At the GGA-PBEsol level, Ag1 Al1 In1 Mg1 (Cm) shows a mean distance from the Al site to its 10 nearest neighbours of 2.903 Å.